Computed values

[rev-vdW-DF2] Cs2Ag2HfSe4 (C222): volume of the conventional unit cell (Z = 2) = 573.7 Å³
[PET-OMat-S+D3(BJ) (machine-learned potential)] TiO2 (Pnma): volume of the unit cell = 117.7 Å³, number of atoms in the cell = 12
[PBE] Tl2CdSnTe4 (#121): conventional cell volume (16 atoms) = 552.3 Å³
[HSE06] orthorhombic Ag3Sn: unit cell volume (8 atoms) = 152.6 Å³
[PBEsol] Ni7Si4 (#187): cell volume (Z = 1) = 122.6 Å³
[LDA] IrAl7 (#47): unit-cell volume = 119.8 Å³, number of atoms in the cell = 8
[r²SCAN+rVV10] V2OBr4 (#12): unit cell volume (Z = 2) = 303.5 Å³
[PBE+D3] Cr2GeC MAX phase (P63/mmc): volume of the conventional unit cell (Z = 2) = 87.52 Å³
[HSE06] Sr2Cu2CoO2S2 (#139): cell volume V (18 atoms) = 283.3 Å³, volume per atom = 15.74 Å³
[PBEsol] SnCdS2 (#123): cell volume V = 86.23 Å³, number of atoms in the cell = 4
[r²SCAN+U] Tl4WF7 (#12): volume of the conventional unit cell = 496.1 Å³, number of formula units Z = 2
[rev-vdW-DF2] CrNiAs2Se6 (C2): unit cell volume = 439.4 Å³, number of atoms in the cell = 20, volume per atom = 21.97 Å³
[HSE06] beta-sodium disulfide (#194): volume of the unit cell = 178.6 Å³, number of formula units Z = 2, volume per atom = 22.32 Å³
[r2SCAN] FeNi3 (#166): cell volume V (hexagonal axes) = 389.9 Å³, number of atoms in the cell = 36
[HSE06] InAl2B2As5 (#160): cell volume V (hexagonal axes) = 603.7 Å³, number of atoms in the cell = 30
[PBE] TiNb (#221): conventional cell volume = 34.87 Å³, number of formula units Z = 1
[vdW-DF2] YNi4SnAl2 (#166): unit cell volume (hexagonal axes, 24 atoms) = 413.5 Å³, volume per atom = 17.23 Å³
[GFN1-xTB (tight binding)] ordered Ga0.2Al0.8P (#44): unit cell volume = 432.6 Å³, number of atoms in the cell = 20
[r²SCAN+rVV10] Ti2W (#164): unit cell volume = 48.60 Å³, number of atoms in the cell = 3
[PBEsol] HgCN2 (mercury(II) cyanamide) (#122): unit cell volume (32 atoms) = 513.1 Å³
[PET-OMat-S (machine-learned potential)] Rh7Sn (#225): cell volume V = 470.6 Å³, number of formula units Z = 4, volume per atom = 14.71 Å³
[PBEsol] pyrite-type silica: unit-cell volume (Z = 4) = 88.35 Å³
[r²SCAN+D3(BJ)-ATM+SOC] RbKNaRhH6 (#156): unit-cell volume (10 atoms) = 166.0 Å³, volume per atom = 16.60 Å³
[PBE+D3(BJ)] ordered Al0.5In0.25Ga0.25As0.5Sb0.5 (#25): volume of the unit cell (8 atoms) = 220.5 Å³